DFT results

Formula	Functional	Remark	r²SCAN barrier height ΔE‡ for dissociating adsorbed H2O [eV]	Transition-state energy E_TS for dissociative adsorption of H2O (r²SCAN) [eV]
WC-type CCr(11-21) surface	r2SCAN	on (11−21), O next to Cr, H to C and Cr	0.33	-0.562